First-principles data

Within PBEsol, SiTeS [I2$_{1}$2$_{1}$2$_{1}$] is found to have a unit cell volume of 327.7 Å³ and a number of formula units Z of 4. Within PBEsol, Ga3PAsSb [P3m1] is found to have a unit cell volume of 142.1 Å³, a number of formula units Z of 1 and a volume per atom of 23.68 Å³. Ba$_{4}$Pd$_{4}$Te$_{3}$Se [Imm2] was studied in r2SCAN, where its unit cell volume equals 683.9 Å³, its number of formula units Z equals 2 and its volume per atom equals 28.49 Å³. Within PBEsol, Mg$_{2}$SiO$_{4}$ [Fd$\bar{3}$m] is found to have a unit cell volume of 526.9 Å³ and a number of atoms in the cell of 56. Li$_{3}$Zn [Fm$\bar{3}$m] was studied in PBE, where its unit cell volume equals 264.4 Å³, its number of atoms in the cell equals 16 and its volume per atom equals 16.52 Å³. Cd2GeSiAs4 [I-4] was studied in r2SCAN+rVV10, where its unit cell volume equals 388.6 Å³ and its number of atoms in the cell equals 16. Within HSE06+D3(BJ), C$_{4}$N$_{5}$Se$_{3}$ [P$\bar{1}$] is found to have a unit cell volume of 344.4 Å³, a number of formula units Z of 2 and a volume per atom of 14.35 Å³. AuInTe$_{2}$ [I$\bar{4}$2d] was studied in r2SCAN+rVV10, where its unit cell volume equals 524.3 Å³ and its number of formula units Z equals 4. Rb$_{2}$Y$_{2}$NF$_{5}$ [P4/mmm] was studied in r2SCAN, where its unit cell volume (Z = 1) equals 179.2 Å³. RuCo$_{3}$Ni$_{3}$ [R3m] was studied in r2SCAN, where its unit cell volume (hexagonal axes, 21 atoms) equals 236.8 Å³ and its volume per atom equals 11.28 Å³. BaNiRu2O8 [C2/m] was studied in r2SCAN+U, where its unit cell volume (24 atoms) equals 369.8 Å³. Co2NiCu [I4/mmm] was studied in EAM (force field), where its unit cell volume (8 atoms) equals 89.83 Å³ and its volume per atom equals 11.23 Å³. ZrNb$_{3}$C$_{4}$ [Pm$\bar{3}$m] was studied in r2SCAN, where its unit cell volume equals 93.20 Å³ and its number of formula units Z equals 1. CdMg2ZnSe4 [P-42m] was studied in PBE, where its unit cell volume equals 213.8 Å³, its number of formula units Z equals 1 and its volume per atom equals 26.73 Å³. LaPt$_{2}$O$_{4}$ [I4$_{1}$/a] was studied in r2SCAN, where its unit cell volume equals 368.2 Å³ and its number of formula units Z equals 4. Na$_{3}$Li$_{3}$P$_{2}$ [P3m1] was studied in SevenNet-0 (machine-learned potential), where its unit cell volume equals 157.1 Å³ and its number of atoms in the cell equals 8. TaWMo$_{2}$Ge$_{4}$Si$_{4}$ [Imm2] was studied in PBE, where its unit cell volume equals 354.8 Å³ and its number of atoms in the cell equals 24. Within r2SCAN, Na$_{2}$Ta$_{2}$SeS$_{3}$ [P3m1] is found to have a unit cell volume of 146.1 Å³, a number of atoms in the cell of 8 and a volume per atom of 18.26 Å³. Ti$_{5}$CuAl$_{4}$ [P4/mmm] was studied in PBEsol, where its unit cell volume equals 153.5 Å³ and its number of atoms in the cell equals 10. Al$_{3}$BP$_{3}$Sb [Pmm2] was studied in LDA, where its unit cell volume (16 atoms) equals 310.4 Å³ and its volume per atom equals 19.40 Å³. Within r2SCAN, MgTi4C2S [P-6m2] is found to have a unit cell volume of 112.3 Å³, a number of formula units Z of 1 and a volume per atom of 14.04 Å³. Within r2SCAN+rVV10, CsSi$_{3}$P$_{3}$ [C2/m] is found to have a unit cell volume (28 atoms) of 678.4 Å³. Within PBEsol, PdHgS$_{2}$ [P3m1] is found to have a unit cell volume (Z = 1) of 79.46 Å³. Within PBE, In$_{2}$AlAs$_{3}$ [P3m1] is found to have a unit cell volume of 164.9 Å³ and a number of formula units Z of 1.